DFT results

We ran r2SCAN on Tl-1212 Cu₂CaSr₂TlO₇ and found that its unscreened Drude plasma energy is 2.51 eV, its minimum Drude plasma frequency over polarization directions is 0.52 eV, its solar absorptivity of the opaque material is 70 %, its visible light transmittance of a 10 nm film is 78 %, its spectral width of the indefinite-permittivity range is 0.05 eV and its absorptive part ε2 of the interband dielectric function averaged from 800 to 2500 nm is 6.4.

When the tetragonal BaTiO₃(100)/cubic Ge(100) heterojunction is calculated with r2SCAN+rVV10 with HSE06 band edges, the valence band step from Ge to BaTiO₃ is -3.08 eV and the conduction band step from Ge to BaTiO₃ is -0.470 eV. When the interface of Ge with BaTiO3 is measured, the conduction band offset is 0.1 eV (in size, approximate; epitaxial a-axis film on Ge with half-monolayer Sr template).

We ran LDA on rhombohedral B₁₃P₂ in R-3m, No. 166 and found that its density of states N(E) averaged over approximately EF ± 0.4 eV is 0.204 states/eV per atom.

We ran r2SCAN on cubic palladium cadmium hydride Pd₃CdH in Pm-3m, No. 221 and found that its density of states at the Fermi level is 0.55 per eV per atom.

When monoclinic La-Pd-Cu compound La₂Pd₆Cu in C2/m, No. 12 is calculated with r2SCAN, the 5d-projected local density of states at the Fermi level per eV per lanthanum atom is 0.30, the 4f-projected local density of states at the Fermi level per eV per lanthanum atom is 0.034, the 4d-projected local density of states at the Fermi level per eV per palladium atom is 0.13 and the 3d-projected local density of states at the Fermi level per eV per copper atom is 0.15.

We ran r2SCAN shifted to the HSE06 gap on monoclinic WBiSbO₆ in C2, No. 5 and found that its E_onset (direct absorption, α = 1/μm) is 3.88 eV, its calculated excess of the optical onset over the energy gap is 0.80 eV, its E_onset (direct absorption, α = 10/μm) is 4.42 eV, its 589 nm absorption coefficient due to k-conserving transitions is 0.00 per μm and its photovoltaic efficiency limit of a 0.5 μm film from direct optical transitions is 0.5 %.

We ran EAM (force field) on tetragonal Mo-Ni compound MoNi in P4/nmm, No. 129 (remark: doubtful: it relaxed to a cell whose proportions differ from the given one's by over 8%; without LO-TO splitting) and found that its highest-frequency Γ mode without LO–TO splitting is 234 1/cm.

When monoclinic C₈H₁₁ClCoN₃O₅P in C2/m, No. 12 is calculated with r2SCAN+rVV10, the average volume of cobalt atoms by Bader partitioning is 9.3 Å³, the average volume of carbon atoms by Bader partitioning is 10.8 Å³, the average volume of phosphorus atoms by Bader partitioning is 3.4 Å³, the average volume of oxygen atoms by Bader partitioning is 18.2 Å³, the average volume of nitrogen atoms by Bader partitioning is 10.9 Å³ and the average volume of hydrogen atoms by Bader partitioning is 4.2 Å³.

We ran HSE06 with spin–orbit coupling on mobile electrons in MgAgAs-type PbAuY and found that its thermopower at 900 K for a doping level of 1e+18 cm⁻³ is -47 uV/K, its thermopower at 900 K for a doping level of 1e+19 cm⁻³ is -50 uV/K, its thermopower at 900 K for a doping level of 1e+20 cm⁻³ is -84 uV/K and its thermopower at 900 K for a doping level of 1e+21 cm⁻³ is -98 uV/K.

When orthorhombic VF₅ (vanadium pentafluoride) in P2₁2₁2₁, No. 19 is calculated with r2SCAN+rVV10, the max. phonon frequency is 860 1/cm, the frequency of the uppermost LO branch as q → 0 is 860 1/cm, the mean phonon frequency is 342 1/cm, the Debye temperature ΘD based on the mean phonon frequency ⟨ω⟩ is 657 K, the maximum phonon gap is 154 1/cm and the E_ZPE is 63.7 meV per atom.

We ran r2SCAN on orthorhombic Sc-Mn-Al compound ScMn₂Al₁₀ in Cmcm, No. 63 and found that its G-modulus is 58.6 GPa, its E-modulus is 145 GPa, its Poisson's ratio ν is 0.24, its calculated density is 3.46 g/cm^3 and its bulk modulus is 92.6 GPa.

We ran r2SCAN on cubic Li₁₀B₁₄O₂₅Br₂ in F23, No. 196 and found that its me* is 1.90 m_e.